First-principles data

With r2SCAN+U shifted to the HSE06 gap, we obtain for Na₂CuNiF₇ (Imma) a calculated excess of the optical onset over the energy gap of 0.13 eV, a direct-transition absorption onset at α = 10 × 10⁴ cm⁻¹ of 2.10 eV, an α_dir(589 nm) of 11 per μm and an ideal PCE at 0.5 μm absorber thickness (direct transitions only) of 21.2 %.